Formula, Symmetry, Theory, Result
I2K2Na2O, I4/mmm, SevenNet-l3i5 (machine-learned potential), volume of the unit cell (14 atoms) 453.5 Å³
CaCo2O6, P-31m, r2SCAN, unit cell volume 100.6 Å³; number of formula units Z 1